Computed values

gallium aluminum antimonide (Ga2AlSb3) in I-4m2, uniaxial [100] strain of +3.6% | SCAN0 | calculated smallest direct gap 1.253 eV
Ag2Al2SeS3 in C2/m | r2SCAN | calculated smallest direct gap 3.062 eV